Computed values

| crystal | symmetry | theory | result |
|---|---|---|---|
| ScPd2Bi | Fm-3m, No. 225 | r²SCAN | closest Pd–Bi contact distance 2.90 Å; closest Sc–Pd contact distance 2.90 Å |
| MgCu4As2 | P4_2/mnm, No. 136 | r²SCAN | closest Cu–As contact distance 2.41 Å; closest Mg–As contact distance 2.91 Å |
| Cu2InSeS2 | Cc, No. 9 | r²SCAN | closest Cu–S contact distance 2.25 Å; closest Cu–Se contact distance 2.38 Å; closest In–S contact distance 2.47 Å |
| V6FeGa | Amm2 | r²SCAN | first-neighbor distance r(V–V) 2.53 Å; closest V–Fe contact distance 2.56 Å; closest V–Ga contact distance 2.56 Å |
| Na5AgF6 | C2/m, No. 12 | r²SCAN | closest Na–F contact distance 2.23 Å; closest Ag–F contact distance 2.42 Å |
| Rb4Cd3SnCl12 | Im-3m, No. 229 | r²SCAN+rVV10 | closest Cd–Cl contact distance 2.55 Å; closest Sn–Cl contact distance 2.71 Å; closest Rb–Cl contact distance 3.72 Å |
| Tl2LaYS4 | P2/m, No. 10 | r²SCAN+rVV10 | closest Y–S contact distance 2.76 Å; closest La–S contact distance 2.87 Å; closest Tl–S contact distance 3.19 Å |
| HfRh | Pm-3m | r²SCAN | closest Hf–Rh contact distance 2.82 Å |
| Cs2KMg2Br7 | I4/mmm, No. 139 | r²SCAN+rVV10 | closest Mg–Br contact distance 2.63 Å; closest Cs–Br contact distance 3.60 Å; closest K–Br contact distance 3.67 Å |
| YScFe4 | F-43m | r²SCAN | first-neighbor distance r(Fe–Fe) 2.55 Å; closest Sc–Fe contact distance 2.99 Å; closest Y–Fe contact distance 2.99 Å |
| C10H14Cl4N4Zn | C2/c, No. 15 | r²SCAN+rVV10 | closest N–H contact distance 1.02 Å; closest C–H contact distance 1.08 Å; closest C–N contact distance 1.33 Å; closest H–Cl contact distance 2.25 Å; closest Zn–Cl contact distance 2.26 Å |
| La3Co2Ga2N3 | I4/mmm, No. 139 | r²SCAN | closest Co–N contact distance 1.76 Å; closest Co–Ga contact distance 2.39 Å; closest La–N contact distance 2.46 Å |
| Cu3FeCmTi3O12 | R-3, No. 148 | r²SCAN+U | closest Ti–O contact distance 1.94 Å; closest Cu–O contact distance 1.97 Å; closest Fe–O contact distance 2.02 Å; closest curium–oxygen separation 2.59 Å |
| MnAsO4 | Pnc2, No. 30 | r²SCAN+U | closest As–O contact distance 1.82 Å; closest Mn–O contact distance 1.92 Å |
| Cs2IrCl4F2 | C2/m, No. 12 | r²SCAN+rVV10 | closest Ir–F contact distance 1.94 Å; closest Ir–Cl contact distance 2.33 Å; closest Cs–F contact distance 2.99 Å |
| AcAlSeO6 | P312, No. 149 | r²SCAN | closest Se–O contact distance 1.81 Å; closest Al–O contact distance 1.90 Å; closest Ac–O contact distance 2.52 Å |
| VSe3 | P2_1/m, No. 11 | r²SCAN+rVV10 | first-neighbor distance r(Se–Se) 2.29 Å; closest V–Se contact distance 2.52 Å |
| TlCeAlSe4 | P21/m | r²SCAN+rVV10 | closest Al–Se contact distance 2.34 Å; closest Ce–Se contact distance 2.87 Å; closest Tl–Se contact distance 3.17 Å |
| Ni3In | Pm-3m | r²SCAN | closest Ni–In contact distance 2.62 Å; first-neighbor distance r(Ni–Ni) 2.62 Å |
| RhSn2 | Cmce, No. 64 | r²SCAN | closest Rh–Sn contact distance 2.75 Å |
| La6Pd13Zn4 | Im-3m, No. 229 | r²SCAN | closest Pd–Zn contact distance 2.66 Å; closest La–Pd contact distance 2.96 Å |
| Ca3Au2Zn | P4/mmm, No. 123 | r²SCAN | closest Ca–Au contact distance 3.10 Å; closest Ca–Zn contact distance 3.16 Å |
| Ca4FeO5 | C2/m, No. 12 | r²SCAN+U | closest Fe–O contact distance 2.14 Å; closest Ca–O contact distance 2.30 Å |
| ScIr5P | P4/mmm, No. 123 | r²SCAN | closest Ir–P contact distance 2.40 Å; first-neighbor distance r(Ir–Ir) 2.75 Å; closest Sc–Ir contact distance 2.78 Å |